## Sn₂SiS₄ (Cm)
r2SCAN+rVV10 results
EFG V_zz (Sn): 6.44 ×10²¹ V/m²
electric field gradient asymmetry η at the tin nucleus: 0.74
EFG V_zz (Si): 1.83 ×10²¹ V/m²
electric field gradient asymmetry η at the silicon nucleus: 0.87